{"compound": "1T-NbS2", "space_group": "P-3m1", "method": "rVV10", "unit cell volume [Å³]": 59.63, "number of formula units Z": 1}
{"compound": "rhombohedral Ni6Mn2H5", "space_group": "R-3m, rhombohedral", "method": "r²SCAN", "unit-cell volume (hexagonal axes, 39 atoms) [Å³]": 302.6}
{"compound": "cubic SnAlPt", "space_group": "F-43m, cubic", "method": "r²SCAN", "unit-cell volume [Å³]": 234.4, "number of atoms in the cell": 12}
{"compound": "trigonal NbVCN", "space_group": "P3m1, trigonal", "method": "GGA-PBEsol", "unit cell volume [Å³]": 39.44, "number of atoms in the cell": 4}
{"compound": "AgIn3", "space_group": "P-6m2", "method": "r2SCAN+D3(BJ)", "cell volume V (Z = 1) [Å³]": 92.27}
{"compound": "monoclinic Cd4SeTe3", "space_group": "Pm, monoclinic", "method": "bond-order (force field)", "unit cell volume [Å³]": 258.6, "number of atoms in the cell": 8, "volume per atom [Å³]": 32.33}
{"compound": "monoclinic SnSi3O8", "space_group": "C2, monoclinic", "method": "SevenNet-l3i5 (machine-learned potential)", "volume of the unit cell [Å³]": 394.9, "number of formula units Z": 2}
{"compound": "Ga3As2Sb", "space_group": "P3m1", "method": "PET-OMAD-S (machine-learned potential)", "conventional cell volume [Å³]": 147.6, "number of atoms in the cell": 6}